At the r²SCAN level, YPtIn (P-62m) shows an Eliashberg coupling constant λ of 0.66, a percentage of the electron-phonon coupling constant λ from the three lowest branches of 21 %, a superconducting critical temperature T_c of 2.7 K, a superconducting critical temperature T_c (anisotropic calculation) of 3.0 K, a superconducting transition temperature from the McMillan formula of 3.0 K and a critical temperature T_c estimated with the Allen–Dynes equation of 3.1 K.

According to r²SCAN, TiPdPtAu (I-4m2, No. 119) has an Eliashberg coupling constant λ of 0.16, a percentage of the electron-phonon coupling constant λ from the three lowest branches of 26 %, a superconducting critical temperature T_c of 0.00 K, a superconducting critical temperature T_c (anisotropic calculation) of 0.00 K, a phonon-enhanced Sommerfeld coefficient of 4.0 mJ/(K² mol of formula units) and a N(E_F) for both spins of 0.37 per eV per atom.

According to PBEsol + SOC, HfZr2N (Cmc21, No. 36) has an Eliashberg coupling constant λ of 0.37, a percentage of the electron-phonon coupling constant λ from the three lowest branches of 18 %, a superconducting critical temperature T_c of 0.18 K, a superconducting critical temperature T_c (anisotropic calculation) of 0.22 K, a superconducting transition temperature from the McMillan formula of 0.20 K and a critical temperature T_c estimated with the Allen–Dynes equation of 0.21 K.

At the PBEsol level, FeNiPt4 (Cmmm, No. 65) shows a minority-spin electron-phonon coupling constant λ of 0.33 and an electron–phonon transport coupling constant λ_tr for minority-spin carriers of 0.36.

At the r²SCAN level, YbZn2Sb2 (P-3m1, No. 164) shows an Eliashberg coupling constant λ of 0.12, a percentage of the electron-phonon coupling constant λ from the three lowest branches of 55 %, a superconducting critical temperature T_c of 0.00 K, a superconducting critical temperature T_c (anisotropic calculation) of 0.00 K, a phonon-enhanced Sommerfeld coefficient of 2.6 mJ/(K² mol of formula units) and a N(E_F) for both spins of 0.19 per eV per atom.

At the r²SCAN level, ZrCuSiP (P4/nmm) shows an Eliashberg coupling constant λ of 0.16, a percentage of the electron-phonon coupling constant λ from the three lowest branches of 8 %, a superconducting critical temperature T_c of 0.00 K, a superconducting critical temperature T_c (anisotropic calculation) of 0.00 K, a phonon-enhanced Sommerfeld coefficient of 1.5 mJ/(K² mol of formula units) and a N(E_F) for both spins of 0.14 per eV per atom.

At the r²SCAN level, Nb2AuSn (I4/mmm, No. 139) shows an Eliashberg coupling constant λ of 0.23, a percentage of the electron-phonon coupling constant λ from the three lowest branches of 28 %, a superconducting critical temperature T_c of 0.00 K, a superconducting critical temperature T_c (anisotropic calculation) of 0.00 K, a phonon-enhanced Sommerfeld coefficient of 3.5 mJ/(K² mol of formula units) and a N(E_F) for both spins of 0.30 per eV per atom.